DFT results

[r²SCAN] KLuSe2O8 (space group R-3): E above hull = 5 meV atom⁻¹, E_coh = 4.41 eV atom⁻¹, volumetric mass density = 4.51 g/cm^3
[r²SCAN] Cr2NiAg2S6 (space group C2/m): E above hull = 65 meV atom⁻¹, E_coh = 3.78 eV atom⁻¹, volumetric mass density = 4.41 g/cm^3